Calculated properties

Compound  Space group  Case  Method  Result
Fe2Co2Ge  No. 166  -  r²SCAN  mean surface energy of the equilibrium shape 2.19 J/m²; flatness of the equilibrium shape 1.03; elongation of the equilibrium shape 1; sphericity of the equilibrium shape 0.95; formation energy of a 5 nm particle 0.026 eV per atom
Ba3Sc2HfO9  No. 164  point defect Hf_{Sc}^{0}, simulation box of 30 atoms  GGA-PBEsol  density of states within about 0.4 eV of the Fermi level 0.709 states/eV per atom